Calculated properties

compound  space group  method  remark  result
Ir2CoPdSi2  P3m1  HSEsol  doubtful  volume of the conventional unit cell (Z = 2) 156.3 Å³
Ag2InBi3  Amm2  PET-OMat-S (machine-learned potential)  doubtful: it relaxed to a cell whose proportions differ from the given one's by over 8%  cell volume (12 atoms) 328.6 Å³